Calculated properties

Compound	Space group	Theory	Remark	Result
ThRh2Cd	#123	DFT-r2SCAN	-	optical absorption per unit volume of a small spherical particle in water between 400 and 700 nm 11 μm²/μm³; optical absorption per unit volume of a small spherical particle in water between 700 and 1350 nm 3.1 μm²/μm³
silver chromium disulfide	#160	DFT-r2SCAN	-	percentage change in lattice constant a for a volume change of 1% 0.40; per cent change in c-axis length for a unit-cell volume change of 1 per cent 0.20
Fe7Mn	#229	DFT-PBEsol	without LO-TO splitting	highest Γ-point phonon frequency 340 cm⁻¹
Fr2KCrF6	#225	r2SCAN+U	-	size of the spin moment per chromium atom with spin-orbit interaction included 2.42 Bohr magnetons; net spin moment μ_S from a spin-orbit calculation 3.00 μB per formula unit
Ni(111) on TiO2-ended SrTiO3(001) (cubic perovskite structure)	-	r2SCAN+rVV10	this method failed a lab check: a work of adhesion's change between two substrates	ideal work of separation (W_sep) 1.54 J m-2; adhesion work (no more than twice the surface energy of the metal) 1.54 J m-2; contact angle (CA) 112 degrees
Cu2CdSiTe2S2	#5	DFT-r2SCAN	-	highest longitudinal piezoelectric constant e 0.20 C/m²; max. longitudinal piezo coefficient d 2.4 pC/N; maximum shear piezoelectric charge constant 4.8 pC/N; hydrostatic charge coefficient d_h (absolute value) 1.3 pC/N; longitudinal piezoelectric g constant maximised over direction 24.0 mV m/N; largest electromechanical coupling k_t² 0.4 %
NbAg2Au8	#12	DFT-r2SCAN	-	N(E_F) with SOC 0.31 per eV per atom
Cd2HgZn3Te6	#156	MACE-MPA-0 (machine-learned potential)	-	E_form -0.4 eV atom⁻¹
Ca2Co(CN)2	#72	r2SCAN + spin-orbit coupling	-	μ_orb of Co (spins ∥ c) 0.005 Bohr magnetons; Co orbital magnetic moment (spin quantization axis along b) 0.002 Bohr magnetons
Zr2MoAl	#123	DFT-r2SCAN	metallic, and in good metals electrons carry most of the heat	B/G 2.51; longitudinal sound velocity v_L 5.43 km/s; S-wave velocity V_S 2.77 km/s; v_m 3.10 km/s; θ_D 346 K; minimum lattice contribution to the thermal conductivity 0.85 W/m·K
LiInNpBr6	#163	r2SCAN+rVV10	-	m_e* in the ab plane 10 m0
In2Te3Se2	#12	r2SCAN+rVV10	-	density ρ 5.87 g/cm³; decomposition energy ΔE_d (compound minus competing phases) 26 meV per atom; cohesive energy E_c 3.00 eV atom⁻¹